Ni6SnO8 (space group Cc)
functional: PBE+U
unit cell volume: 1106 Å³
number of formula units Z: 4